Calculated properties

Calculations on K2Fe2Nb4O13 in C2/m, #12 with r²SCAN (remark: another spin order may be lower) yield a total spin moment of 8.02 μB per formula unit.

Calculations on Sr2PtGa in Amm2, #38 with vdW-DF-cx yield a total spin moment of 0.00 μB per formula unit.

Calculations on Nb2InSn in Pmm2, #25 with r²SCAN yield a total spin moment of 0.00 μB per formula unit.

Calculations on Hf2Ga2N in P63/mmc with r²SCAN yield a total spin moment of 0.00 μB per formula unit.

With r²SCAN, we obtain for YAl2Ge2 in P-3m1, #164 a total spin moment of 0.00 μB per formula unit.

With r²SCAN, we obtain for Ti3Ni7 in C2/m, #12 a total spin moment of 0.00 μB per formula unit.

Calculations on Sc7In2N7 in I4/mmm with PBEsol yield a total spin moment of 0.00 μB per formula unit.

With r2SCAN+rVV10, we obtain for Sc2Hf5O13 in P-1, #2 a total spin moment of 0.00 μB per formula unit.

Calculations on Sc3CdN in Pm-3m, #221 with PBE yield a total spin moment of 0.00 μB per formula unit.

Calculations on Sc2RhAl3 in P6_3/mmc, #194 with r²SCAN yield a total spin moment of 0.00 μB per formula unit.

With r²SCAN, we obtain for TiTaNbMo2Tc2 in Pnma, #62 a total spin moment of 0.00 μB per formula unit.

With r²SCAN, we obtain for RbMoO3(OH) in P1, #1 a total spin moment of 0.00 μB per formula unit.

With r²SCAN, we obtain for LiCu3 in Cmmm, #65 a total spin moment of 0.00 μB per formula unit.

With HSE06, we obtain for CoC4N2H4Br2 in Cmmm, #65 (remark: another spin order may be lower) a total spin moment of 3.00 μB per formula unit.

Calculations on Co4NiCu2 in C2/m with r²SCAN (remark: another spin order may be lower) yield a total spin moment of 8.12 μB per formula unit.

With r2SCAN+rVV10, we obtain for cubic perovskite SrSnO3 a total spin moment of 0.00 μB per formula unit.

With r2SCAN+U, we obtain for Rb2LiNiF6 in I4/mmm, #139 a total spin moment of 1.0 μB per formula unit.

With PBEsol, we obtain for ScHfN2 in P4/mmm a total spin moment of 0.00 μB per formula unit.

Calculations on Mn3SnN in Cmcm, #63 with PBEsol (remark: other calculations of this phase find no net moment) yield a total spin moment of 5.97 μB per formula unit.

Calculations on Cs2Ba2Te3 in I2_13, #199 with r2SCAN+rVV10 yield a total spin moment of 0.00 μB per formula unit.

With PBEsol, we obtain for LiCa2NiN2 in P4_2/mnm, #136 a total spin moment of 1.00 μB per formula unit.

With LDA, we obtain for FeZnO2 in P4mm, #99 (remark: doubtful; another spin order may be lower) a total spin moment of 2.56 μB per formula unit.

With revPBE+D3, we obtain for NaYbS2 in R-3m, #166 (remark: in its own antiferromagnetic order) a total spin moment of 0.00 μB per formula unit.

Calculations on K3SrHf2W2O12 in P-4m2, #115 with r2SCAN+rVV10 yield a total spin moment of 0.00 μB per formula unit.